According to r²SCAN shifted to the HSE06 gap, RuTa$_2$O$_7$F (Cmmm) has a RI at 589 nm (along a) of 2.33, a b-axis refractive index at 589 nm of 2.42 and a n$_c$(589 nm) of 4.16.
According to r²SCAN+rVV10 shifted to the HSE06 gap, monoclinic sodium samarium thulium selenide (Na3Sm2TmSe6) (C2/m) has a refractive index n for 589 nm light polarised normal to (001) of 2.42, a b-axis refractive index at 589 nm of 2.60 and a RI at 589 nm (along a) of 2.60.